Calculated properties

According to r2SCAN meta-GGA, Ti₆Sn₂N (space group P-3m1, no. 164) has a log moment slope with log volume of 4.76 and a hydrostatic bulk modulus of 131 GPa. According to r2SCAN meta-GGA, NdMn₂Si₂ (space group I4/mmm, no. 139) (remark: 4f moments left out) has a log moment slope with log volume of 0.79 and a hydrostatic bulk modulus of 91.1 GPa. According to r2SCAN meta-GGA, V2Co3Ir3 (space group Pmmm) has a log moment slope with log volume of 4.63 and a hydrostatic bulk modulus of 242 GPa. At the r2SCAN meta-GGA level, Sr2Ca3Zn2 (space group C2/m) shows a log moment slope with log volume of -0.12. According to r2SCAN meta-GGA, antiperovskite Mn3SnN (space group Pm-3m) has a log moment slope with log volume of 0.96 and a hydrostatic bulk modulus of 89.0 GPa. At the r2SCAN meta-GGA level, CaLaCo₄P₄ (space group P4/mmm, no. 123) shows a log moment slope with log volume of 0.53 and a hydrostatic bulk modulus of 99.5 GPa. At the r2SCAN meta-GGA level, EuAgAs (space group P6₃/mmc, no. 194) shows a log moment slope with log volume of 0.01 and a hydrostatic bulk modulus of 53.7 GPa. At the r2SCAN meta-GGA level, Zr₄Ir₇Ga₆ (space group Im-3m, no. 229) shows a log moment slope with log volume of 6.94 and a hydrostatic bulk modulus of 204 GPa. According to r2SCAN meta-GGA, TiNi₁₂ (space group I4/mmm, no. 139) has a log moment slope with log volume of 1.57 and a hydrostatic bulk modulus of 204 GPa. At the r2SCAN meta-GGA level, Nb₄Co₂C (space group Fd-3m, no. 227) shows a log moment slope with log volume of 1.72 and a hydrostatic bulk modulus of 216 GPa. According to r2SCAN meta-GGA, FeIr₃Al₂ (space group P4/mmm, no. 123) has a log moment slope with log volume of 0.39 and a hydrostatic bulk modulus of 251 GPa. According to r2SCAN meta-GGA, ordered Ba₃In₀.₅Al₀.₅ (space group I4/mmm, no. 139) has a log moment slope with log volume of 0.06 and a hydrostatic bulk modulus of 12.5 GPa. According to r2SCAN meta-GGA, Sc₂Ru₃Zn (space group R-3m, no. 166) has a log moment slope with log volume of 2.27 and a hydrostatic bulk modulus of 163 GPa. At the r2SCAN meta-GGA level, La₅In₃ (space group I4/mcm, no. 140) shows a log moment slope with log volume of 3.65 and a hydrostatic bulk modulus of 39.1 GPa. At the r2SCAN meta-GGA level, ZrCrAl₅ (space group P4/mmm, no. 123) shows a log moment slope with log volume of 1.44 and a hydrostatic bulk modulus of 96.7 GPa. At the r2SCAN meta-GGA level, V₃WIr₄ (space group Cmmm, no. 65) shows a log moment slope with log volume of 9.12 and a hydrostatic bulk modulus of 305 GPa.